At the r2SCAN level, the (11-20) surface of Sr6ScGa(BO3)6 in R-3 (ending in SrO over Sr, from the bulk band edges) shows a surface ionization energy of 4.31 eV.